DFT results

Q: What does HSE06 hybrid DFT give for a random alloy of CdGeAs1.792P0.208 (space group I-42d)?
A: The calculated E_g bowing factor is 0.14 eV.